crystal, symmetry, system, method, remark, result
Y6Pt2Te3Se, C2/m, -, r2SCAN+rVV10, "metallic, and in good metals electrons carry most of the heat", B/G ratio 2.12; longitudinal sound velocity v_L 3.99 km/s; shear sound velocity 2.14 km/s; mean sound speed 2.39 km/s; Debye temp. 238 K; κ_min 0.51 W/m·K
Hf2Ni4GaAl, P-3m1, -, r2SCAN, -, volume 14.2 A^3/atom
Zr2FeCu, Fm-3m, -, r2SCAN, -, formation energy -0.07 eV atom⁻¹
RbAu3S2, P-3m1, -, r2SCAN+rVV10, -, Rb phonon band center 56 cm-1; Au phonon band center 72 cm-1; S phonon band center 274 cm-1
Ca2TiPd3As4, P-4m2, -, r2SCAN, -, volume 19.3 A^3/atom
GaVO4, Cmcm, "ion: H, by: interstitial, directions: 1", a learned potential (on structures that it relaxed and DFT didn't), -, "E_m (H_i, lowest-barrier path, MLIP) 0.39 eV"
BaAgSb(10-10) [P6_3/mmc]/KBr(100) [Fm-3m] interface, -, -, r2SCAN+rVV10 with HSE06 band edges, -, valence-band offset (BaAgSb minus KBr) 5.02 eV; conduction-band offset (BaAgSb minus KBr) -0.145 eV
MgCuGa5, P4/mmm, -, r2SCAN, -, L* value 91; a* (CIELAB colour) 1; b* value -4; C* 4
LaGd3S6, P2_1/m, -, r2SCAN, -, electron occupation of the 5d subshell per lanthanum atom 1.7; electron occupation of the 4f subshell per lanthanum atom 0.2; centre of gravity of the occupied La 4f states with respect to the top of the valence band -1.57 eV; electron occupation of the 5d subshell per gadolinium atom 1.8; electron occupation of the 4f subshell per gadolinium atom 7.1; centre of gravity of the occupied Gd 4f states with respect to the top of the valence band -4.32 eV
PbTeO4, C2/c, -, r2SCAN, -, electron occupation of the 6s subshell per lead atom 1.8; centre of gravity of the occupied Pb 6s states with respect to the top of the valence band -4.82 eV; electron occupation of the 6p subshell per lead atom 0.9; centre of gravity of the occupied Pb 6p states with respect to the top of the valence band -3.12 eV; electron occupation of the 5s subshell per tellurium atom 0.7; centre of gravity of the occupied Te 5s states with respect to the top of the valence band -9.94 eV
CeTi14Sn4TcO40, P1, -, r2SCAN, -, maximum local magnetic moment 1.67 Bohr magnetons; energy by which FM order is favored over the best competing order -5 meV per magnetic atom
CaSc2Te4, P2/m, -, r2SCAN+rVV10, -, vibrational Helmholtz energy A_vib at 50 K 24 meV/atom; vibrational Helmholtz energy A_vib at 100 K 18 meV/atom; vibrational Helmholtz energy A_vib at 200 K -6 meV/atom; vibrational Helmholtz energy A_vib at 298 K -42 meV/atom; vibrational Helmholtz energy A_vib at 600 K -196 meV/atom; vibrational Helmholtz energy A_vib at 1000 K -459 meV/atom